Computed values

We ran DFT (PBE) on rhombohedral In₂Al₃Bi₅ (R3m) and found that its volume of the conventional unit cell (hexagonal axes) is 1073 Å³ and its number of atoms in the cell is 30.

We ran PET-OMAD-S (machine-learned potential) on tetragonal TiMoN (I4̄m2) and found that its volume of the conventional unit cell is 140.1 Å³ and its number of formula units Z is 4.